r2SCAN+rVV10 gives nickel diselenide [#194] a volume of the conventional unit cell of 114.0 Å³, a number of formula units Z of 2 and a volume per atom of 19.00 Å³. DFT-r2SCAN gives Ag2ZnMnO4 (silver zinc manganese oxide) [#10] a unit-cell volume of 95.84 Å³ and a number of atoms in the cell of 8. DFT-r2SCAN predicts that Co2TaSi2 [I4/mmm] has a unit-cell volume of 124.5 Å³ and a number of formula units Z of 2. Stillinger-Weber (force field) gives Hg2Zn2S3Se [R3m] a unit cell volume (hexagonal axes) of 558.1 Å³, a number of formula units Z of 3 and a volume per atom of 23.25 Å³. PET-MAD-S 1.6 (machine-learned potential) gives MoNbAs2 (molybdenum niobium arsenide) [#164] a unit cell volume of 67.50 Å³ and a number of atoms in the cell of 4. r2SCAN+rVV10 gives Na4TlBr5 (sodium thallium bromide) [#71] a volume of the conventional unit cell of 562.2 Å³ and a number of atoms in the cell of 20. DFT-PBEsol predicts that the Lu-Zr-Al compound LuZr3Al8 [#156] has a volume of the conventional unit cell of 212.0 Å³ and a number of atoms in the cell of 12. DFT-r2SCAN predicts that the Y-Zr-Rh compound YZrRh [#62] has a unit cell volume (Z = 4) of 268.6 Å³ and a volume per atom of 22.38 Å³. DFT-r2SCAN gives CaZnGe (calcium zinc germanide) [#129] a volume of the unit cell of 125.8 Å³ and a number of formula units Z of 2. DFT-HSE06 predicts that Mn4Fe5Si3 [Imm2] has a conventional cell volume (Z = 2) of 305.7 Å³. rVV10 gives CdSnO2 (cadmium tin oxide) [#25] a unit-cell volume of 215.5 Å³, a number of atoms in the cell of 12 and a volume per atom of 17.96 Å³. DFT-r2SCAN predicts that Pb2SnHf3O9 (lead tin hafnium oxide) [#123] has a cell volume (15 atoms) of 209.0 Å³. DFT-r2SCAN predicts that FeSi-type ruthenium monosilicide has a unit-cell volume of 104.1 Å³ and a number of atoms in the cell of 8. rev-vdW-DF2 gives B19 TiPd a unit cell volume (4 atoms) of 61.93 Å³. MACE-MPA-0 (machine-learned potential) gives PtPd2Hg [C2/m] a unit cell volume (8 atoms) of 133.6 Å³. RPBE predicts that lonsdaleite (C) [P63/mmc] has a cell volume of 23.09 Å³ and a number of atoms in the cell of 4.